PBEsol+DMFT gives MnSeF in P3m1 a largest lasting moment of a d shell in the paramagnet of 4.515 μB and a largest instantaneous moment of a d shell of 4.579 μB. PBEsol+DMFT gives RbVSe2 in Fddd, #70 a largest lasting moment of a d shell in the paramagnet of 0.977 μB and a largest instantaneous moment of a d shell of 1.960 μB.